{"formula": "AlGa2ScO6", "sg": "C2/c, #15", "case": "calculated at 300 K", "xc": "r²SCAN", "Λ_median of heat-carrying phonons [nm]": 96, "median group velocity vg of the heat carriers [km s⁻¹]": 4.0, "median phonon lifetime (heat-carrying modes) [ps]": 21}
{"formula": "MoCa2O5", "sg": "C2, #5", "case": "calculated at 600 K", "xc": "r²SCAN", "Λ_median of heat-carrying phonons [nm]": 11, "median group velocity vg of the heat carriers [km s⁻¹]": 3.0, "median phonon lifetime (heat-carrying modes) [ps]": 3.3}
{"formula": "Ga2CaAs2", "sg": "R-3m, #166", "case": "calculated at 300 K", "xc": "r²SCAN", "Λ_median of heat-carrying phonons [nm]": 31, "median group velocity vg of the heat carriers [km s⁻¹]": 2.3, "median phonon lifetime (heat-carrying modes) [ps]": 12}
{"formula": "MgMnVF6", "sg": "P42nm", "case": "at 300 K", "xc": "r2SCAN+U", "Λ_median of heat-carrying phonons [nm]": 22, "median group velocity vg of the heat carriers [km s⁻¹]": 3.0, "median phonon lifetime (heat-carrying modes) [ps]": 6.6}